r²SCAN+rVV10 gives Tl2Ag2UTe4 (thallium silver uranium telluride) (space group C2/m, No. 12) a conduction-band effective mass of 3.00 m0.

r2SCAN meta-GGA gives Li2SrGeO2S2 (space group C2, No. 5) a conduction-band effective mass of 0.46 m0.

r2SCAN meta-GGA gives the Na-Ba-Hg-Bi compound NaBaHgBi (space group F-43m, No. 216) (+0.5% biaxial strain in the (111) plane) a conduction-band effective mass of 0.19 m0.

r2SCAN meta-GGA gives Mg2MnGaN4 (magnesium manganese gallium nitride) (space group Pmn2_1, No. 31) a conduction-band effective mass of 1.10 m0.

DFT (PBEsol) gives KCNS (space group Pbcm) (remark: doubtful: the result may have an error that comes from the set-up or the analysis) a conduction-band effective mass of 0.92 m0.

r²SCAN+rVV10 predicts that cubic perovskite rubidium germanium triiodide has a conduction-band effective mass of 0.17 m0.

r²SCAN+rVV10 gives C3H6BrLiN2 (space group P2_1/c, No. 14) a conduction-band effective mass of 3.60 m0.

r2SCAN meta-GGA gives tristrontium dibismuthide (Sr3Bi2) (space group R-3c, No. 167) a conduction-band effective mass of 0.15 m0.

DFT (PBEsol) predicts that ordered Cs0.5Rb0.5SrCl3 (space group Cmmm, No. 65) has a conduction-band effective mass of 0.42 m0.

r2SCAN meta-GGA gives Fr2Pb3O6 (francium lead oxide) (space group C2/m, No. 12) a conduction-band effective mass of 2.50 m0.

r2SCAN meta-GGA gives K2ZnO2 (potassium zinc oxide) (space group I4/mmm, No. 139) a conduction-band effective mass of 0.64 m0.

DFT (PBEsol) predicts that NaHgSbSe4 (space group I-4, No. 82) has a conduction-band effective mass of 0.28 m0.

r²SCAN+D3(BJ) predicts that InSbS3 (space group Cmc21) has a conduction-band effective mass of 0.36 m0.

TASK gives Sc3In2GaN6 (scandium indium gallium nitride) (space group P-3m1, No. 164) a conduction-band effective mass of 0.67 m0.

r²SCAN+rVV10 predicts that (NH4)2SnF6 (space group P-3m1, No. 164) has a conduction-band effective mass of 0.64 m0.

HSE06 hybrid DFT predicts that Cu2ZnIn2Se3S2 (space group Cm, No. 8) has a conduction-band effective mass of 0.12 m0.

r²SCAN+rVV10 gives dirubidium disulfide (Rb2S2) (space group P-62m, No. 189) a conduction-band effective mass of 0.54 m0.

DFT (PBEsol) predicts that LiLa2FeO6 (space group R-3) (+1.5% uniaxial strain along [0001], other dimensions held) (remark: not the ground state) has a conduction-band effective mass of 1.13 m0.

WC gives Pb2CdSe2Te (space group P-3m1, No. 164) a conduction-band effective mass of 0.21 m0.

HSE06 hybrid DFT gives K4GaI5 (potassium gallium iodide) (space group I4, No. 79) a conduction-band effective mass of 0.53 m0.

SCAN gives ordered Cs0.5K0.5Te0.5Se0.5 (space group P3m1, No. 156) (+2.4% uniaxial strain along [11-20], other dimensions held) a conduction-band effective mass of 0.37 m0.

r²SCAN+D3(BJ) predicts that C6Br4O6Ru2 (space group C2/m, No. 12) (+1.2% shear strain between [100] and [010]) (remark: doubtful) has a conduction-band effective mass of 3.26 m0.

r²SCAN+rVV10 predicts that Ba2ZnSbP (space group P2_1/m, No. 11) has a conduction-band effective mass of 0.58 m0.

r2SCAN meta-GGA predicts that MnCr2O8 (manganese chromium oxide) (space group P-3, No. 147) (remark: doubtful) has a conduction-band effective mass of 2.80 m0.